DFT results

ScTaNi₂Sn₂ in R3m, #160 was studied in r2SCAN, where its cell volume per atom equals 18 Å³ per atom.